Calculated properties

CoAl6 (P-1) by MACE-MPA-0 (machine-learned potential) -> unit cell volume 106.6 Å³, number of formula units Z 1
Y2TiCoO6 (yttrium titanium cobalt oxide) (#225) by DFT-PBEsol -> unit cell volume 427.5 Å³, number of formula units Z 4
Hg5S2Te4Zn (#156) by DFT-r2SCAN -> cell volume (Z = 1) 372.3 Å³, volume per atom 31.03 Å³
CLi2O3 (#176) by DFT-PBE -> volume of the conventional unit cell (Z = 2) 111.6 Å³, volume per atom 9.297 Å³
ordered Ga0.5Al1.5S3 (#8) by SevenNet-0 (machine-learned potential) -> conventional cell volume 384.1 Å³, number of atoms in the cell 20
zinc-blende MgTe by DFT (LDA) -> volume of the conventional unit cell 257.8 Å³, number of formula units Z 4, volume per atom 32.23 Å³
C2Nb3P2Ta (#156) by DFT-r2SCAN -> cell volume 108.9 Å³, number of formula units Z 1, volume per atom 13.61 Å³
La-Ni-Pb compound La5NiPb3 (#193) by DFT-r2SCAN -> volume of the unit cell (Z = 2) 579.8 Å³, volume per atom 32.21 Å³
Cu-Al compound Cu3Al (#139) by revTPSS -> unit cell volume (8 atoms) 95.50 Å³, volume per atom 11.94 Å³
fluorite CaF2 by DFT-PBE -> volume of the unit cell (12 atoms) 167.8 Å³
Pb3HfNb2O9 (lead hafnium niobium oxide) (#65) by MACE-MPA-0 (machine-learned potential) -> volume of the conventional unit cell 422.7 Å³, number of formula units Z 2
CaBaS2 (calcium barium sulfide) (#166) by DFT-PBEsol -> unit cell volume (hexagonal axes) 322.4 Å³, number of formula units Z 3
CsRb3TeSe (I212121) by DFT-PBEsol -> unit-cell volume 1138 Å³, number of atoms in the cell 24, volume per atom 47.40 Å³
ScZr3N4 (scandium zirconium nitride) (#65) by DFT-r2SCAN -> unit cell volume (Z = 2) 190.1 Å³
L11 CuPt by MEAM (force field) -> cell volume (hexagonal axes) 82.90 Å³, number of formula units Z 3
zinc-blende CSi by vdW-DF-cx -> unit cell volume (8 atoms) 83.37 Å³, volume per atom 10.42 Å³